Calculated properties

When Fe5Co4Pd (space group P4/mmm) is calculated with GGA-PBEsol (remark: another spin order may be lower), the total spin moment is 21.27 μB per formula unit.
When FeSbF4 (space group C2/m) is calculated with r²SCAN+U, the total spin moment is 0.00 μB/formula unit.
We ran r²SCAN+rVV10 on PdGa2S4 (space group Imma) and found that its total magnetization per formula unit is 0.00 μ_B.
We ran r²SCAN on Tb3NiSi2 (space group Pnma) (remark: 4f moments left out; the magnetic order is undecided) and found that its magnetic moment is 0.89 μB/formula unit.